Calculated properties

Q: What does r2SCAN meta-GGA give for TaTi₂N₃ (Immm)?
A: The electronic DOS in a window of about ±0.2 eV centered on the Fermi energy is 0.411 states/eV per atom, the Drude plasma energy ħω_p averaged over directions is 8.668 eV and the ρ × λ (directional average) is 5.432 10⁻¹⁶ Ω m².

Q: What does r2SCAN meta-GGA give for Ag₃PdBa₄ (Pmm2)?
A: The unscreened Drude plasma energy is 3.22 eV, the minimum unscreened plasma energy over polarizations is 2.28 eV, the lowest plasmon energy ħω_pl is 7.68 eV, the localized surface plasmon resonance quality factor −ε1/ε2 at 633 nm is 0.22, the opaque-surface solar absorptance α_sol is 48 % and the VLT (10 nm film) is 44 %.

Task: estimate the r2SCAN meta-GGA result for FeMoWB₂ (Imm2).
Answer: calculated band gap with SOC 0.00 eV

Task: estimate the r2SCAN+rVV10 result for P63/mmc Ti(10-11) on Pm-3m LaAlO3(110).
Answer: minimum atom–atom distance between film and substrate 2.01 Å and interface dipole (ID) 0.64 eV

Q: What does r2SCAN meta-GGA give for Mo₄Nd₂BaO₁₆ (C2/c)?
A: The density of states effective mass for electrons is 15 m₀, the effective DOS Nc (T = 300 K) is 1.5e+21 cm^-3, the energy separation to the next conduction band is 0.00 eV, the mh* is 6.0 m₀, the density-of-states mass md* for holes is 7.3 m₀ and the 300 K effective density of valence-band states NV is 4.9e+20 cm^-3.

Task: estimate the r2SCAN meta-GGA result for CmAlH6 (R-3m).
Answer: number of 1s electrons per hydrogen atom in filled states 1.1 and mean energy of the filled hydrogen 1s states measured from the valence band edge -3.13 eV

Q: What does r2SCAN meta-GGA give for Ni₇V₅ (C2/m)?
A: The number of 3d electrons per vanadium atom in filled states is 4.0, the EF-referenced center of mass of the occupied V 3d partial DOS is -2.10 eV, the number of 3d electrons per nickel atom in filled states is 8.8 and the EF-referenced center of mass of the occupied Ni 3d partial DOS is -2.36 eV.

Q: What does r2SCAN meta-GGA give for Sc2InSi (Amm2)?
A: The nearest-neighbour In–Si distance is 2.67 Å and the nearest-neighbour Sc–Si distance is 2.79 Å.

Task: estimate the r2SCAN meta-GGA result for 193Ir Mössbauer spectroscopy of IrPtLi₄O₆ (C2).
Answer: δ(Ir) relative to metallic Ir -0.91 mm/s

Task: estimate the r2SCAN meta-GGA result for the (0001) facet of BaZnCO₃F₂ (P6₃/m) (top layer ZnCO₃, then F, from the bulk band edges).
Answer: surface ionization potential (IP) 7.00 eV

Q: What does r2SCAN meta-GGA give for NaRbCN₂ (P2/c)?
A: The ΔE(VB1–VB2) is 0.03 eV.

Task: estimate the HSE06 hybrid DFT result for MnBe₂BaCl₈ (R-3).
Answer: largest sphere-integrated Mn moment magnitude 4.53 μ_B

Task: estimate the r2SCAN meta-GGA result for MgCo2Zn3SnSi (P3m1) (1 + 1 superlattice).
Answer: crystallographic density Dx 6.793 g/cm3, mean nearest-neighbor separation 2.482 Å, unit cell dimension a 4.104 Å, c 8.128 Å, average distance between Si and its 3 nearest neighbours 2.371 Å and average distance between Sn and its 3 nearest neighbours 2.374 Å

Q: What does r2SCAN with HSE06 band edges give for Cl on the O site in high-barium disilicate (Wyck. 8f, x/a = 0.23, y/b = 0.01, z/c = 0.91)?
A: The zero-phonon line energy E_ZPL for capture of a hole by the defect with charge -1 is 4.45 eV, the lattice relaxation energy for hole capture by the -1 charge state is 2.08 eV, the average phonon energy for hole capture in charge state -1 is 60 meV, the classical NMP hole-capture barrier (initial charge state -1) is 0.67 eV, the PL peak position for radiative hole capture by the -1 charge state is 2.37 eV and the luminescence band width at 300 K for capture of a hole by the defect with charge -1 is 0.92 eV.

Task: estimate the r2SCAN with HSE06 band edges result for Hf on K's site in KHfS2F (P21/m) (in the growth that favours it most).
Answer: defect formation energy ΔHD,q (q = +2, EF = EV) -1.71 eV

Q: What does r2SCAN meta-GGA give for IrRhNiFe (Pmm2) (remark: metallic, and in good metals electrons carry most of the heat)?
A: The Pugh's ductility index (B/G) is 2.08, the longitudinal sound velocity is 5.48 km/s, the shear sound velocity is 2.97 km/s, the mean sound velocity vm is 3.31 km/s, the TD is 422 K and the minimum lattice contribution to the thermal conductivity is 1.2 W m⁻¹ K⁻¹.